With r2SCAN+rVV10, we obtain for CsNb6P3S6 [P-62m] a net spin moment of 0.00 μ_B/atom. Calculations on conduction electrons in B1 Ge1 Li1 O4 [I-4] with HSE06 + spin-orbit coupling yield a thermopower S with 1e+18 carriers/cm³ at 600 K of -513 μV/K, a thermopower S with 1e+19 carriers/cm³ at 600 K of -317 μV/K and a thermopower S with 1e+20 carriers/cm³ at 600 K of -139 μV/K.